Simulation summary

* Mg2PN3 (Cmc21): MACE-MPA-0 (machine-learned potential) unit-cell volume (Z = 4) 265.1 Å³
* chalcopyrite zinc silicon arsenide: r2SCAN meta-GGA unit-cell volume (16 atoms) 343.4 Å³, volume per atom 21.46 Å³